{"compound": "rhombohedral Al3Te4", "space_group": "R-3m", "method": "r²SCAN+rVV10", "layer strain when freed [%]": 0.0, "layer spacing in the crystal [Å]": 13.39, "shortest contact between layers [Å]": 4.19}
{"compound": "TaSeS", "space_group": "P3m1", "method": "r²SCAN+rVV10", "layer strain when freed [%]": 0.0, "layer spacing in the crystal [Å]": 6.13, "shortest contact between layers [Å]": 3.57}
{"compound": "rhombohedral ZnBa", "space_group": "R-3m", "method": "r²SCAN+rVV10", "layer strain when freed [%]": 0.0, "layer spacing in the crystal [Å]": 8.30, "shortest contact between layers [Å]": 4.90}